When Sr2Au3Sn (Pmm2) is calculated with r2SCAN meta-GGA, the electric field gradient (EFG) Vzz at tin nuclei is 20.2 ×10²¹ V/m² and the EFG asymmetry parameter η at the Sn site is 0.30.
When Hf2GeSi (Amm2) is calculated with r2SCAN meta-GGA, the electric field gradient (EFG) Vzz at germanium nuclei is -5.22 ×10²¹ V/m², the EFG asymmetry parameter η at the Ge site is 0.15, the Ge quadrupolar coupling constant CQ (absolute value) is 24.8 MHz, the highest zero-field quadrupole resonance frequency of the Ge nuclei is 4.12 MHz, the electric field gradient (EFG) Vzz at silicon nuclei is -2.24 ×10²¹ V/m² and the EFG asymmetry parameter η at the Si site is 0.25.
We ran r2SCAN meta-GGA on La2Pt2Ga (Cmmm) and found that its electric field gradient (EFG) Vzz at lanthanum nuclei is 6.98 ×10²¹ V/m², its EFG asymmetry parameter η at the La site is 0.70, its La quadrupolar coupling constant CQ (absolute value) is 34.8 MHz, its highest zero-field quadrupole resonance frequency of the La nuclei is 7.06 MHz, its electric field gradient (EFG) Vzz at gallium nuclei is -9.23 ×10²¹ V/m² and its EFG asymmetry parameter η at the Ga site is 0.27.
When Ti6Al2O (P-3m1) is calculated with r2SCAN meta-GGA, the electric field gradient (EFG) Vzz at titanium nuclei is -3.81 ×10²¹ V/m², the EFG asymmetry parameter η at the Ti site is 0.32, the Ti quadrupolar coupling constant CQ (absolute value) is 22.7 MHz, the highest zero-field quadrupole resonance frequency of the Ti nuclei is 4.83 MHz, the electric field gradient (EFG) Vzz at aluminum nuclei is -0.34 ×10²¹ V/m² and the EFG asymmetry parameter η at the Al site is 0.00.
We ran r²SCAN+rVV10 on NaCeBrCl4 (C2/m) and found that its electric field gradient (EFG) Vzz at bromine nuclei is -12.7 ×10²¹ V/m², its EFG asymmetry parameter η at the Br site is 0.41, its Br quadrupolar coupling constant CQ (absolute value) is 94.6 MHz and its highest zero-field quadrupole resonance frequency of the Br nuclei is 48.6 MHz.
When YScAl6 (P-6m2) is calculated with r2SCAN meta-GGA, the electric field gradient (EFG) Vzz at yttrium nuclei is 3.05 ×10²¹ V/m², the EFG asymmetry parameter η at the Y site is 0.00, the electric field gradient (EFG) Vzz at scandium nuclei is 0.97 ×10²¹ V/m², the EFG asymmetry parameter η at the Sc site is 0.00, the Sc quadrupolar coupling constant CQ (absolute value) is 5.16 MHz and the highest zero-field quadrupole resonance frequency of the Sc nuclei is 1.11 MHz.
When RhBi3 (Pnma) is calculated with r²SCAN+rVV10, the electric field gradient (EFG) Vzz at rhodium nuclei is -2.46 ×10²¹ V/m² and the EFG asymmetry parameter η at the Rh site is 0.21.
When Pd14AuIn (Amm2) is calculated with r2SCAN meta-GGA, the electric field gradient (EFG) Vzz at indium nuclei is 2.68 ×10²¹ V/m², the EFG asymmetry parameter η at the In site is 0.18, the In quadrupolar coupling constant CQ (absolute value) is 50.0 MHz and the highest zero-field quadrupole resonance frequency of the In nuclei is 8.31 MHz.
When SrCdSi (P6_3/mmc) is calculated with r2SCAN meta-GGA, the electric field gradient (EFG) Vzz at silicon nuclei is -1.23 ×10²¹ V/m² and the EFG asymmetry parameter η at the Si site is 0.00.
When LiEu2Fe2N3 (C2/c) is calculated with r2SCAN meta-GGA, the electric field gradient (EFG) Vzz at lithium nuclei is -0.39 ×10²¹ V/m², the EFG asymmetry parameter η at the Li site is 0.12, the Li quadrupolar coupling constant CQ (absolute value) is 0.373 MHz, the highest zero-field quadrupole resonance frequency of the Li nuclei is 0.187 MHz, the electric field gradient (EFG) Vzz at europium nuclei is -12.7 ×10²¹ V/m² and the EFG asymmetry parameter η at the Eu site is 0.67.
When La2Ni4AgSb3 (P-4m2) is calculated with r2SCAN meta-GGA, the electric field gradient (EFG) Vzz at lanthanum nuclei is -0.87 ×10²¹ V/m², the EFG asymmetry parameter η at the La site is 0.87, the La quadrupolar coupling constant CQ (absolute value) is 4.36 MHz, the highest zero-field quadrupole resonance frequency of the La nuclei is 0.858 MHz, the electric field gradient (EFG) Vzz at silver nuclei is 6.69 ×10²¹ V/m² and the EFG asymmetry parameter η at the Ag site is 0.00.
When Ca4PtAu (P4/mmm) is calculated with r2SCAN meta-GGA, the electric field gradient (EFG) Vzz at calcium nuclei is -0.26 ×10²¹ V/m², the EFG asymmetry parameter η at the Ca site is 0.96, the Ca quadrupolar coupling constant CQ (absolute value) is 0.253 MHz and the highest zero-field quadrupole resonance frequency of the Ca nuclei is 0.049 MHz.